Computed values

According to r2SCAN meta-GGA, Ge4 Pt2 Rh1 in C2/m has a ρλ product along the least favorable axis of 49.0 ×10⁻¹⁶ Ω m².
According to r2SCAN meta-GGA, NdIr2B2 in Fddd has a ρλ product along the least favorable axis of 22.2 ×10⁻¹⁶ Ω m².
At the r2SCAN meta-GGA level, Au1 Ir5 Y6 in Immm shows a ρλ product along the least favorable axis of 24.1 ×10⁻¹⁶ Ω m².
According to r2SCAN meta-GGA, Sr2PtSn3 in Fmmm has a ρλ product along the least favorable axis of 50.2 ×10⁻¹⁶ Ω m².